DFT results

Compound, Symmetry, System, Theory, Remark, Result
rhombohedral AgBiSe2(10-11) slab, R-3m, "terminated by a half layer of Bi, with Se beneath", r2SCAN meta-GGA, -, surface energy σ 0.4 J m⁻²
CuPt-ordered Ga0.5Al0.5As, -, As_i, r²SCAN with HSE06 band edges, further charges may be stable, unpaired electron number in the q = +3 state 0.00; unpaired electron number in the q = +1 state 0.00; unpaired electron number in the q = 0 state 1; unpaired electron number in the q = -1 state 0.00